With r2SCAN+D3(BJ), we obtain for RuRh2Ga3 (P4/mmm, No. 123) a conventional cell volume (Z = 1) of 79.79 Å³.
Calculations on Fe2Pd2Al (R-3m, No. 166) with HSE06 hybrid DFT yield a cell volume (hexagonal axes, 15 atoms) of 210.8 Å³ and a volume per atom of 14.06 Å³.
With r2SCAN meta-GGA, we obtain for MgAl2N2 (P6_3/mmc, No. 194) a conventional cell volume (10 atoms) of 111.6 Å³.
With DFT (PBEsol), we obtain for Li2SiO3 (Cmc2_1, No. 36) a unit cell volume of 235.9 Å³ and a number of formula units Z of 4.
With SevenNet-l3i5 (machine-learned potential), we obtain for Ga2O3 (Pbcn, No. 60) a cell volume V (20 atoms) of 196.3 Å³.
With r2SCAN+rVV10, we obtain for AlVO4 (P3_121, No. 152) a unit cell volume (18 atoms) of 262.6 Å³.
With r2SCAN meta-GGA, we obtain for ThRu2Ge2 (I4/mmm, No. 139) a unit cell volume (Z = 2) of 182.3 Å³ and a volume per atom of 18.23 Å³.
Calculations on ThNi5 (P6/mmm, No. 191) with PET-OMat-S (machine-learned potential) yield a unit cell volume (Z = 1) of 83.62 Å³ and a volume per atom of 13.94 Å³.
With r2SCAN+rVV10, we obtain for FrCuS (Cmcm, No. 63) a cell volume V of 407.8 Å³ and a number of atoms in the cell of 12.
With PET-OMAD-S (machine-learned potential), we obtain for Cs2SiH6 (Fm-3m, No. 225) a cell volume (36 atoms) of 585.4 Å³.
With DFT (PBEsol), we obtain for Hf2TiAl3C2 (P3m1, No. 156) a cell volume V of 117.4 Å³ and a number of atoms in the cell of 8.
With DFT (PBEsol), we obtain for KTlO2 (P-3m1, No. 164) a unit cell volume (Z = 1) of 63.54 Å³.
With r2SCAN+D3(BJ), we obtain for As2Se3 (Pnma) a cell volume (Z = 4) of 493.8 Å³.
With DFT (PBEsol), we obtain for Pb2Sn2ZnTe5 (P3m1, No. 156) a unit cell volume of 319.3 Å³ and a number of formula units Z of 1.
Calculations on Pb2In2O5 (Ima2, No. 46) with r2SCAN meta-GGA yield a unit cell volume of 585.9 Å³ and a number of formula units Z of 4.
With r2SCAN meta-GGA, we obtain for Ba2Y2Zn8O13 (P1, No. 1) a conventional cell volume (25 atoms) of 355.5 Å³ and a volume per atom of 14.22 Å³.
With DFT (PBE), we obtain for K2Ag2SeTe (P4mm) a unit-cell volume of 176.4 Å³ and a number of atoms in the cell of 6.
Calculations on LiMgAs (F-43m) with r2SCAN meta-GGA yield a unit cell volume of 234.2 Å³, a number of formula units Z of 4 and a volume per atom of 19.52 Å³.
Calculations on Ba2SrPbO5 (P-42m) with HSE06 hybrid DFT yield a cell volume V (Z = 1) of 181.9 Å³.
Calculations on LaBiO2 (Cccm, No. 66) with r2SCAN+rVV10 yield a unit cell volume (96 atoms) of 2011 Å³.
With r2SCAN+rVV10, we obtain for VCl2·2H2O (C2/m, No. 12) a unit cell volume of 477.0 Å³, a number of formula units Z of 4 and a volume per atom of 13.25 Å³.
With r2SCAN meta-GGA, we obtain for CdGa2TeO6 (C2/c, No. 15) a unit-cell volume of 524.8 Å³ and a number of formula units Z of 4.
Calculations on fluorite-type PtAl2 (Fm-3m) with DFT (PBE) yield a cell volume V of 210.9 Å³ and a number of atoms in the cell of 12.
With AM05+U, we obtain for Sr2TiSnO6 (Fm-3m, No. 225) a unit-cell volume (40 atoms) of 512.6 Å³.